HfPdIn [P6̄2m, hexagonal] by r2SCAN => formation energy -0.6 eV per atom